r2SCAN gives Ba2Pd6BSb in R-3m a resistivity times mean free path along worst axis of 31.3 ×10⁻¹⁶ Ω m².
r2SCAN predicts that Au3Ag4Pt in C2/m has a resistivity times mean free path along worst axis of 12.5 ×10⁻¹⁶ Ω m².
r2SCAN gives Ga4Au3MgCa2 in P-4m2 a resistivity times mean free path along worst axis of 15.0 ×10⁻¹⁶ Ω m².
r2SCAN gives Fe3NiAl4 in P2/m a resistivity times mean free path along worst axis of 29.2 ×10⁻¹⁶ Ω m².
r2SCAN gives Pd7Cu2 in P-31m a resistivity times mean free path along worst axis of 8.42 ×10⁻¹⁶ Ω m².
r2SCAN predicts that Al2Pt3Ni3 in Pmmm has a resistivity times mean free path along worst axis of 14.8 ×10⁻¹⁶ Ω m² and a spin polarisation of current of 3 %.
r2SCAN gives Sc6Ge2SbS3 in C2/m a resistivity times mean free path along worst axis of 37.0 ×10⁻¹⁶ Ω m².
r2SCAN predicts that RhScCa in P4/nmm has a resistivity times mean free path along worst axis of 28.5 ×10⁻¹⁶ Ω m².
r2SCAN gives Mg4Ga in Imma a resistivity times mean free path along worst axis of 13.2 ×10⁻¹⁶ Ω m².
r2SCAN gives Cu12PtPd3 in P4/mmm a resistivity times mean free path along worst axis of 8.93 ×10⁻¹⁶ Ω m².
r2SCAN predicts that SrPt2ZnSi2 in P-3m1 has a resistivity times mean free path along worst axis of 184 ×10⁻¹⁶ Ω m².
r2SCAN gives InAg2SrS4 in I-42m a resistivity times mean free path along worst axis of 457 ×10⁻¹⁶ Ω m².